Simulation summary

Si2CSn (Pmm2), at 4.5 GPa; DFT (r2SCAN); length of lattice vector b 4.456 Å; cell length c 7.059 Å; density 4.830 g/cm³; mean nearest-neighbour distance 2.179 Å; longest C bond length in the first coordination shell 2.229 Å; dilatation ΔV/V -7.891 %
trigonal InHfNbO6 (P-31c); DFT (r2SCAN); zz component of the O electric-field-gradient tensor in its principal axis system 4.75 ×10²¹ V/m²; asymmetry parameter η of the O EFG tensor 0.32; magnitude of e²qQ/h at the O site 2.94 MHz; max. NQR freq. (O) 0.866 MHz
monoclinic MgZn7S5Te3 (Cm), Al_Zn defect (site 4 of 7), 1 out of 14; hybrid DFT (HSE06); calculated largest spacing between adjacent energy levels near the Fermi level 1.798 eV; calculated energy gap between occupied and unoccupied states 0.000 eV
monoclinic MnCoZn4 (C2/m); DFT (r2SCAN); magnetic moment 0.00 μB per atom
chalcopyrite AgAlTe2(103) covered by tetragonal ZrH2(101), lattice match 4; r2SCAN+rVV10 (remark: this method failed a lab check: work of separation); interface separation energy 1.23 J m⁻²
hexagonal TiZnGa (P-6m2); r2SCAN+SOC; DOS within ~0.4 eV of EF 0.426 states/eV per atom
orthorhombic HfZr3V4Sn4 (Amm2); DFT (r2SCAN); ΔHf -0.31 eV per atom
orthorhombic LaYCo2 (Amm2); DFT (r2SCAN); plasma frequency 1.20 eV; r.m.s. Fermi speed 2.24 ×10⁵ m/s; resistivity–mean free path product (ρλ) 81.5 ×10⁻¹⁶ Ω m²; smallest intraband plasma frequency 1.03 eV; ωp,max 1.42 eV; product of resistivity and electron mean free path along the most favourable axis 63.2 ×10⁻¹⁶ Ω m²
monoclinic CaRh2Bi2 (P21/m); DFT (r2SCAN); plasma frequency 3.49 eV; r.m.s. Fermi speed 4.26 ×10⁵ m/s; resistivity–mean free path product (ρλ) 18.5 ×10⁻¹⁶ Ω m²; smallest intraband plasma frequency 2.22 eV; ωp,max 4.26 eV; product of resistivity and electron mean free path along the most favourable axis 13.0 ×10⁻¹⁶ Ω m²
B8 barium monoxide, XPS O 1s signal; hybrid DFT (HSE06); core-electron binding energy (CEBE) measured from the VB top 525.70 eV
EuPdSn (Pnma), 119Sn Mössbauer spectrum; DFT (r2SCAN); Sn isomer shift δ (vs. CaSnO3 or SnO2) 1.85 mm/s; Mössbauer quadrupole splitting of tin -0.88 mm/s; zz component of the Sn electric-field-gradient tensor in its principal axis system 9.91 ×10²¹ V/m²; asymmetry parameter η of the Sn EFG tensor 0.67
FeV2Se4 (C2/m); DFT (r2SCAN); Fe 3d partial density of states at the Fermi level per eV per Fe atom 0.34; V 3d partial density of states at the Fermi level per eV per V atom 0.32; Se 4p partial density of states at the Fermi level per eV per Se atom 0.069
tetragonal KNa2IrO4 (I-4); hybrid DFT (HSE06); calculated band gap Eg 1.45 eV
monoclinic HfZrTi2Si4 (Pm); DFT (PBEsol) (remark: without LO-TO splitting); top zone-centre optical mode 437 1/cm
trigonal RbKZn2AsP (P3m1); r2SCAN+rVV10; average Bader volume of Rb 27.9 Å3; average Bader volume of K 21.3 Å3; average Bader volume of Zn 19.0 Å3; average Bader volume of As 34.1 Å3; average Bader volume of P 32.9 Å3
W2IrAg (Pmmm); WC; DOS within ~0.2 eV of EF 0.545 states/eV per atom; average electron speed at the Fermi level 4.611 10⁵ m/s
tetragonal Rb2TlCaBr5 (P4/mmm); r2SCAN+rVV10; electron effective mass mn* (density of states) 2.1 m0; effective conduction band density of states (300 K) 7.8e+19 per cm³; energy of the next conduction band above the lowest one 0.99 eV; hole effective mass mh* 1.4 m0; valence band DOS mass 2.0 m0; valence-band effective DOS at 300 K 7.2e+19 per cm³
monoclinic Sr2Ir3O8 (C2/m); DFT (r2SCAN); magnetization 0.00 T
orthorhombic MnFe5PtPd (Amm2); DFT (PBEsol); ΔHf 0.06 eV per atom
tetragonal CsMnSb (P4/nmm); DFT (r2SCAN); MFA critical temperature Tc 702 K; paramagnetic Curie–Weiss temperature -1170 K; magnon bandwidth 76 meV; slowest magnon speed 7.6 km/s
rhombohedral thorium nitride fluoride (ThNF) (R-3m), H_i defect, growth conditions giving the lowest defect formation energy; r2SCAN with HSE06 band edges (remark: further charges may be stable); midgap formation energy 1.29 eV
tetragonal SmSF(001) covered by monoclinic Li3TaO4(001); r2SCAN+rVV10 with HSE06 band edges (remark: 4f levels left out); valence band offset (Li3TaO4 relative to SmSF) -1.65 eV; conduction band offset (Li3TaO4 relative to SmSF) 2.47 eV
trigonal SrCaIrO6 (P-31c); DFT (r2SCAN); magnitude of e²qQ/h at the Ca site 1.65 MHz; max. NQR freq. (Ca) 0.354 MHz; zz component of the O electric-field-gradient tensor in its principal axis system 4.85 ×10²¹ V/m²; asymmetry parameter η of the O EFG tensor 0.52; magnitude of e²qQ/h at the O site 3.00 MHz; max. NQR freq. (O) 0.858 MHz
monoclinic Cd5S2Se2Te (Cm); r2SCAN+rVV10; calculated largest spacing between adjacent energy levels near the Fermi level 0.758 eV; calculated energy gap between occupied and unoccupied states 0.758 eV